Simulation summary

Task: estimate the LDA result for Ga3Al2As5 in I-4m2, No. 119.
Answer: unit cell volume 445.2 Å³ and number of formula units Z 2

Q: What does r²SCAN give for HfNbO4 in I41md?
A: The unit cell volume is 295.4 Å³ and the number of atoms in the cell is 24.

Task: estimate the HSE06+D3 result for aluminium monosulfide (AlS) in P-3m1, No. 164.
Answer: unit cell volume (Z = 2) 88.79 Å³ and volume per atom 22.20 Å³

Task: estimate the rVV10 result for GeSeH2 in Cm, No. 8 (remark: doubtful: it relaxed to a cell whose proportions differ from the given one's by over 8%).
Answer: unit cell volume 165.7 Å³ and number of formula units Z 2

Task: estimate the PET-OMat-S (machine-learned potential) result for Cu7GaAl4 in P-1, No. 2.
Answer: unit cell volume 157.0 Å³ and number of formula units Z 1

Q: What does r²SCAN give for YbPb2 in Cmmm, No. 65?
A: The unit cell volume (Z = 4) is 344.0 Å³.

Task: estimate the PBEsol+U result for Ti2Ni2InBi in I-42d, No. 122.
Answer: unit cell volume 408.2 Å³ and number of formula units Z 4

Task: estimate the r²SCAN result for Hf5Ga3B in P6_3/mcm, No. 193.
Answer: unit cell volume (18 atoms) 318.6 Å³

Task: estimate the r²SCAN+rVV10 result for InGeS3 in P-31m, No. 162.
Answer: unit cell volume 224.9 Å³, number of atoms in the cell 10 and volume per atom 22.49 Å³

Task: estimate the AM05 result for CsCl-type AuZn.
Answer: unit cell volume (Z = 1) 30.45 Å³

Q: What does r²SCAN+U give for KFeCl4 in I-4?
A: The unit cell volume (12 atoms) is 354.1 Å³.

Task: estimate the PBE+D3(BJ) result for InGa3Te4 in P3m1.
Answer: unit cell volume (8 atoms) 248.2 Å³

Task: estimate the r²SCAN+rVV10 result for Pb4SnSe5 in R-3m.
Answer: unit cell volume (hexagonal axes) 855.6 Å³ and number of atoms in the cell 30

Task: estimate the PBEsol result for Sc4AgGa2In in R-3m, No. 166.
Answer: unit cell volume (hexagonal axes) 467.1 Å³ and number of atoms in the cell 24

Q: What does MACE-MPA-0 (machine-learned potential) give for HfSiO4 in P-4m2 (remark: doubtful: it relaxed to a cell whose proportions differ from the given one's by over 8%)?
A: The unit cell volume (Z = 1) is 64.11 Å³.

Q: What does r²SCAN give for ZrTi2N2 in P-3m1, No. 164?
A: The unit cell volume is 62.25 Å³ and the number of formula units Z is 1.

Q: What does r²SCAN+U+rVV10 give for V2MoCl6 in C2/c, No. 15?
A: The unit cell volume (36 atoms) is 834.5 Å³.

Q: What does PBE+D3(BJ) give for ordered TaReS3.5Se0.5 in P3m1, No. 156?
A: The unit cell volume (12 atoms) is 217.6 Å³.

Task: estimate the r²SCAN result for Ba6Sr3In in P2_1/m, No. 11.
Answer: unit cell volume 1176 Å³, number of formula units Z 2 and volume per atom 58.80 Å³

Task: estimate the HSE06 result for Y3Co7Pt2 in R-3m, No. 166 (remark: doubtful).
Answer: unit cell volume (hexagonal axes, Z = 3) 596.1 Å³

Task: estimate the PET-MAD-S 1.6 (machine-learned potential) result for ordered Ga0.25Al0.75P in Cm, No. 8.
Answer: unit cell volume 327.3 Å³ and number of atoms in the cell 16

Task: estimate the r²SCAN result for Zn4In2O7 in P63/mmc.
Answer: unit cell volume (26 atoms) 328.1 Å³

Task: estimate the r²SCAN+U+rVV10 result for CuVBr4 in P2/c, No. 13.
Answer: unit cell volume 306.8 Å³ and number of formula units Z 2

Q: What does HSE06 give for Ra2AcSbO6 in P6_3mc, No. 186?
A: The unit cell volume (20 atoms) is 381.8 Å³.

Q: What does r²SCAN give for KScTe4 in P4/nbm, No. 125?
A: The unit cell volume is 389.7 Å³, the number of atoms in the cell is 12 and the volume per atom is 32.48 Å³.

Task: estimate the PBEsol result for ordered AlP0.5As0.5 in P3m1, No. 156.
Answer: unit cell volume (12 atoms) 259.9 Å³ and volume per atom 21.66 Å³

Task: estimate the PET-OMat-S (machine-learned potential) result for ordered W0.5Mo0.5O3 in Pmm2, No. 25.
Answer: unit cell volume (8 atoms) 114.6 Å³

Q: What does PBEsol give for K2PdO2 in Immm?
A: The unit cell volume is 168.1 Å³ and the number of atoms in the cell is 10.

Task: estimate the HSE12s result for Zr6IrPd in I4/mmm, No. 139.
Answer: unit cell volume 328.0 Å³ and number of formula units Z 2

Task: estimate the r²SCAN+rVV10 result for Ag2Al2Te3S in C2, No. 5.
Answer: unit cell volume 441.8 Å³ and number of formula units Z 2

Q: What does PBE give for Ba2SmBiO6 in P2_1/c, No. 14?
A: The unit cell volume is 336.0 Å³ and the number of atoms in the cell is 20.

Task: estimate the r²SCAN result for FeAlGe2 in P4/nmm, No. 129.
Answer: unit cell volume (Z = 2) 129.5 Å³